Simulation summary

r2SCAN with spin–orbit coupling predicts that K2Cu(SeO4)2 (P-1) has a Cu orbital magnetic moment (spin quantization axis along [1 −0.16 0.26]) of 0.025 μB and a Cu orbital magnetic moment (spin quantization axis along [0.02 1 −0.36]) of 0.026 μB.